[r2SCAN+U] Fe₂(SeO₃)₃·H₂O [P2₁/c, monoclinic]: net moment = 0.00 μB/formula unit